Task: estimate the r2SCAN result for trigonal InIr5 (P-3m1).
Answer: mean density of states in a window of roughly ±0.4 eV centred on E_F 0.859 states/eV per atom

Q: What does r2SCAN give for an Ir-on-Ru substitution in rhombohedral Sc4RuZnGa2 (R-3m) (1 of 4 replaced)?
A: The mean density of states in a window of roughly ±0.4 eV centred on E_F is 0.434 states/eV per atom.

Task: estimate the HSE06 result for triclinic Ti2NiAl9 (P-1).
Answer: mean density of states in a window of roughly ±0.4 eV centred on E_F 0.339 states/eV per atom and highest Gamma-point phonon wavenumber of the calculated cell 414.6 cm⁻¹

Task: estimate the r2SCAN result for a neutral Cu antisite on the Al site (10-fold site) in orthorhombic YbCu4Al8 (Immm) (supercell of 26 atoms) (remark: doubtful).
Answer: mean density of states in a window of roughly ±0.4 eV centred on E_F 0.677 states/eV per atom

Q: What does HSE06 give for a Sb-on-As substitution (9-fold site) in hexagonal SrRh6As4 (P-6m2) (1 of 12 replaced)?
A: The mean density of states in a window of roughly ±0.4 eV centred on E_F is 0.358 states/eV per atom.

Q: What does HISS give for triclinic La4Y2Ge3Se3 (P-1)?
A: The mean density of states in a window of roughly ±0.4 eV centred on E_F is 0.179 states/eV per atom.

Q: What does r2SCAN give for a neutral Sn antisite on the Se site (site 4 of 6) in a sheet of TiSnSSe3 (supercell of 36 atoms)?
A: The mean density of states in a window of roughly ±0.4 eV centred on E_F is 0.295 states/eV per atom.

Q: What does r2SCAN give for La2FeIn8 (P4/mmm) (remark: not the ground state)?
A: The mean density of states in a window of roughly ±0.4 eV centred on E_F is 0.492 states/eV per atom, the spin polarisation near the Fermi level is -12.95 % and the largest atomic spin magnetic moment is 2.631 μB.

Task: estimate the r2SCAN result for trigonal CuGaGe3 (P3_121).
Answer: mean density of states in a window of roughly ±0.4 eV centred on E_F 0.365 states/eV per atom

Q: What does PBEsol give for tetragonal Ti4Ta2CoNi (P4/mmm)?
A: The mean density of states in a window of roughly ±0.4 eV centred on E_F is 0.994 states/eV per atom and the mixing energy relative to Ti2TaNi and Ti2TaCo in the P4/mmm structure is -1.766 meV per atom.

Task: estimate the TM result for a H-on-N substitution in WC-type TaN (1 of 18 replaced).
Answer: mean density of states in a window of roughly ±0.4 eV centred on E_F 0.217 states/eV per atom

Task: estimate the PBEsol+SOC result for Cu6InO8 (Fm-3m).
Answer: mean density of states in a window of roughly ±0.4 eV centred on E_F 0.455 states/eV per atom

Q: What does r2SCAN give for rhombohedral TaTi3Si4C8 (R3m) (pressurized to 6 GPa)?
A: The mean density of states in a window of roughly ±0.4 eV centred on E_F is 0.162 states/eV per atom.

Q: What does r2SCAN give for Sc substituting for Ti in YTi2Co3 (P4/mmm) (1 in 8)?
A: The mean density of states in a window of roughly ±0.4 eV centred on E_F is 0.438 states/eV per atom, the spin polarisation near the Fermi level is 44.36 %, the net spin magnetisation per cell is 8.234 μB and the largest atomic spin magnetic moment is 1.340 μB.

Task: estimate the OFR2 result for tetragonal FeCoPd2As2 (P-4m2) (remark: doubtful).
Answer: mean density of states in a window of roughly ±0.4 eV centred on E_F 0.606 states/eV per atom, spin polarisation near the Fermi level -40.17 % and largest atomic spin magnetic moment 1.652 μB

Q: What does SCAN give for BaAg2As2 (I4/mmm)?
A: The mean density of states in a window of roughly ±0.4 eV centred on E_F is 0.335 states/eV per atom.